In the laboratory, URhGe shows a Sommerfeld coefficient of 162.9 mJ/(mol K²).
According to lab measurements, Li has a Sommerfeld coefficient of 1.76 mJ/(mol K²).
In the laboratory, MnB2 shows a Sommerfeld coefficient of 2.799 mJ/(mol K²).
In the laboratory, LaNi5 shows a Sommerfeld coefficient of 34.32 mJ/(mol K²).
In the laboratory, UAgCu4 shows a Sommerfeld coefficient of 310.2 mJ/(mol K²).
According to lab measurements, Fe has a Sommerfeld coefficient of 5.02 mJ/(mol K²).
In the laboratory, Be (P63/mmc, hcp) shows a Sommerfeld coefficient of 0.17 mJ/(mol K²).
According to lab measurements, Cr2AlC (P63/mmc, Cr2AlC type) has a Sommerfeld coefficient of 17.148 mJ/(mol K²).